DFT results

crystal, space group, case, theory, relative energy E_rel (reference: Fm-3m ordering) [meV per atom]
K2TaAlO6, P4/mmm, "P4/mmm ordered phase, 33% dissimilar pairs", GGA-PBEsol, 31.63